Computed values

At the r2SCAN+SOC level, Ag3 Cu1 Se2 (space group R32, rhombohedral) shows a conventional cell volume (hexagonal axes, 18 atoms) of 381.7 Å³ and a volume per atom of 21.20 Å³.
At the MACE-MPA-0 (machine-learned potential) level, Se3 Sn3 Te1 (space group P2_1/m, monoclinic) shows a conventional cell volume of 428.3 Å³, a number of formula units Z of 2 and a volume per atom of 30.59 Å³.